DFT results

r2SCAN predicts that ThCr2Si2-type SmCo₂P₂ has an energy above the convex hull of 0.0 meV atom⁻¹, a Fermi-level density of states of 0.39 per eV per atom, a bare Sommerfeld coefficient of 4.65 mJ/(mol K²), a mass per unit volume of 7.70 g cm⁻³ and a total moment (4f moments not included) of 0.00 μB per formula unit. r2SCAN gives TaNiPt14 (space group P4/mmm) an energy above the convex hull of 38 meV atom⁻¹, a cohesion energy of 6.00 eV atom⁻¹, a Fermi-level density of states of 1.12 per eV per atom, a bare Sommerfeld coefficient of 42.2 mJ/(mol K²), a mass per unit volume of 20.35 g cm⁻³ and a formation energy per atom including spin-orbit coupling of -0.227 eV atom⁻¹. r2SCAN predicts that yttrium chromium carbide (Y₃CrC₃) (space group Cmcm, no. 63) has an energy above the convex hull of 0.0 meV atom⁻¹, a cohesion energy of 5.95 eV atom⁻¹, a Fermi-level density of states of 0.32 per eV per atom, a bare Sommerfeld coefficient of 5.25 mJ/(mol K²) and a mass per unit volume of 5.18 g cm⁻³. r2SCAN predicts that the Ni-Ir-Ga compound Ni₉IrGa₂ (space group P4/mmm, no. 123) has an energy above the convex hull of 17 meV atom⁻¹, a cohesion energy of 4.73 eV atom⁻¹, a Fermi-level density of states of 0.91 per eV per atom, a bare Sommerfeld coefficient of 25.7 mJ/(mol K²), a mass per unit volume of 10.56 g cm⁻³ and a formation energy per atom including spin-orbit coupling of -0.176 eV atom⁻¹. r2SCAN predicts that Mg2Pt2ZnSi (space group Ibam) has an energy above the convex hull of 94 meV atom⁻¹, a cohesion energy of 4.14 eV atom⁻¹, a Fermi-level density of states of 0.34 per eV per atom, a bare Sommerfeld coefficient of 4.86 mJ/(mol K²), a mass per unit volume of 8.84 g cm⁻³ and a formation energy per atom including spin-orbit coupling of -0.640 eV atom⁻¹. r2SCAN predicts that the Mg-Rh-Pt-Zn compound Mg₃Rh₂PtZn₃ (space group P-62m, no. 189) has an energy above the convex hull of 111 meV atom⁻¹, a cohesion energy of 3.34 eV atom⁻¹, a Fermi-level density of states of 0.31 per eV per atom, a bare Sommerfeld coefficient of 6.66 mJ/(mol K²), a mass per unit volume of 8.12 g cm⁻³ and a formation energy per atom including spin-orbit coupling of -0.427 eV atom⁻¹. r2SCAN gives the Sc-Mg-Al compound Sc₁₂MgAl₃ (space group P4/mmm, no. 123) an energy above the convex hull of 42 meV atom⁻¹, a cohesion energy of 3.99 eV atom⁻¹, a Fermi-level density of states of 0.85 per eV per atom, a bare Sommerfeld coefficient of 32.2 mJ/(mol K²) and a mass per unit volume of 2.97 g cm⁻³. r2SCAN predicts that the Np-Mn-Ir compound Np₂MnIr₃ (space group R-3m, no. 166) has an energy above the convex hull of 0.0 meV atom⁻¹, a cohesion energy of 6.28 eV atom⁻¹, a Fermi-level density of states of 0.95 per eV per atom, a bare Sommerfeld coefficient of 13.38 mJ/(mol K²), a mass per unit volume of 17.03 g cm⁻³ and a formation energy per atom including spin-orbit coupling of -0.727 eV atom⁻¹.